Simulation summary

compound & symmetry & functional & result \\
\hline
Ni5MnS & P4/mmm, no. 123 & r2SCAN & C11 259 GPa; C12 153 GPa; C13 132 GPa; C33 248 GPa; C44 86.7 GPa; C66 121 GPa \\
In2RhCa8 & C2/m, no. 12 & r2SCAN & C46 4.4 GPa \\
TiCrY2O6 & P21/c, no. 14 & r2SCAN+U & C11 299 GPa; C12 159 GPa; C13 121 GPa; C22 337 GPa; C23 149 GPa; C33 313 GPa \\
C7H2BrF4NO & P-1, no. 2 & r2SCAN+rVV10 & C11 19.1 GPa; C12 12.5 GPa; C13 15.7 GPa; C22 28.1 GPa; C23 9.2 GPa; C33 42.3 GPa \\
Yb-124 (Cu4YbBa2O8) & - & r2SCAN & C44 17.2 GPa; C55 83.9 GPa; C66 58.2 GPa \\
Ag3Ca & R-3m, no. 166 & r2SCAN & C11 99.1 GPa; C12 52.6 GPa; C13 50.0 GPa; C33 117 GPa; C44 21.1 GPa; C14 4.8 GPa \\
CoBa3C4 & C2/m, no. 12 & r2SCAN & C46 9.6 GPa \\
CaNiSn2 & Cmcm & r2SCAN & C44 22.6 GPa; C55 58.7 GPa; C66 31.0 GPa \\
Y3Al5S12 & Ia-3d & r2SCAN & C11 128 GPa; C12 62.5 GPa; C44 48.0 GPa \\
thallium chromate & Pnma, no. 62 & r2SCAN & C44 3.9 GPa; C55 11.6 GPa; C66 9.9 GPa \\
dysprosium oxysulfate & C2/c, no. 15 & r2SCAN & C11 188 GPa; C12 115 GPa; C13 98.7 GPa; C22 234 GPa; C23 87.9 GPa; C33 217 GPa \\
PdMg2F8 & C2/m, no. 12 & r2SCAN & C46 -5.1 GPa \\
In3CoBa & Pm-3m, no. 221 & r2SCAN & C11 133 GPa; C12 14.7 GPa; C44 23.7 GPa \\
FeGeP6 & C2/m, no. 12 & r2SCAN & C44 68.0 GPa; C55 103 GPa; C66 90.9 GPa; C15 10.0 GPa; C25 1.1 GPa; C35 -12.3 GPa \\
NbS2F2 & P-1, no. 2 & r2SCAN+rVV10 & C11 108 GPa; C12 71.2 GPa; C13 8.9 GPa; C22 176 GPa; C23 13.1 GPa; C33 34.7 GPa \\
GaIn2Ir2NiTi3 & Amm2, no. 38 & r2SCAN & C11 247 GPa; C12 96.6 GPa; C13 119 GPa; C22 291 GPa; C23 138 GPa; C33 281 GPa \\
ZrTiN & C2/m & r2SCAN & C46 -43.7 GPa \\
V2Bi4O11 & P-1, no. 2 & r2SCAN & C11 103 GPa; C12 25.0 GPa; C13 26.9 GPa; C22 114 GPa; C23 37.6 GPa; C33 111 GPa \\
In3AsSe6 & P-1, no. 2 & r2SCAN+rVV10 & C11 62.5 GPa; C12 8.6 GPa; C13 22.9 GPa; C22 59.0 GPa; C23 23.4 GPa; C33 37.8 GPa \\
beta-Dy2B4O9 & - & r2SCAN & C11 314 GPa; C12 89.0 GPa; C13 115 GPa; C22 282 GPa; C23 122 GPa; C33 312 GPa \\
Sc2ZrAl3 & Imma & r2SCAN & C44 91.2 GPa; C55 34.7 GPa; C66 90.0 GPa \\
Sr3VO6 & Cmc21 & r2SCAN & C11 107 GPa; C12 34.4 GPa; C13 51.8 GPa; C22 85.2 GPa; C23 50.9 GPa; C33 112 GPa \\
C12H32O22Yb2 & P-1, no. 2 & r2SCAN+rVV10 & C11 40.9 GPa; C12 23.3 GPa; C13 14.3 GPa; C22 32.3 GPa; C23 21.1 GPa; C33 40.9 GPa \\
LaBN2 & R-3c & r2SCAN & C11 300 GPa; C12 161 GPa; C13 84.0 GPa; C33 152 GPa; C44 41.0 GPa; C14 -6.4 GPa \\
ZnSrP2 & Pnma, no. 62 & r2SCAN & C11 106 GPa; C12 26.0 GPa; C13 33.9 GPa; C22 146 GPa; C23 24.6 GPa; C33 117 GPa \\
AlBiBa2Se5 & Cmc21, no. 36 & r2SCAN+rVV10 & C44 15.5 GPa; C55 35.8 GPa; C66 24.7 GPa \\
Ni9ScSb2 & P4/mmm, no. 123 & r2SCAN & C11 278 GPa; C12 123 GPa; C13 140 GPa; C33 255 GPa; C44 102 GPa; C66 85.8 GPa \\
Cs3GeS3 & C2/m, no. 12 & r2SCAN+rVV10 & C11 40.6 GPa; C12 11.8 GPa; C13 15.3 GPa; C22 35.0 GPa; C23 14.9 GPa; C33 39.5 GPa \\
Ca2AgGa2 & C2/m & r2SCAN & C11 71.8 GPa; C12 38.4 GPa; C13 36.2 GPa; C22 89.3 GPa; C23 28.5 GPa; C33 76.4 GPa \\
Ca4Al2(CO3)(OH)12·5H2O & P1, no. 1 & r2SCAN+rVV10 & C11 97.1 GPa; C12 30.0 GPa; C13 32.7 GPa; C22 71.0 GPa; C23 33.9 GPa; C33 76.7 GPa \\
C8H4Cu3N7 & C2/c, no. 15 & r2SCAN+rVV10 & C11 43.3 GPa; C12 35.9 GPa; C13 46.6 GPa; C22 207 GPa; C23 50.4 GPa; C33 107 GPa \\
C3H12NNaO8P2 & P-1 & r2SCAN+rVV10 & C11 60.2 GPa; C12 23.7 GPa; C13 17.4 GPa; C22 58.4 GPa; C23 28.0 GPa; C33 55.8 GPa \\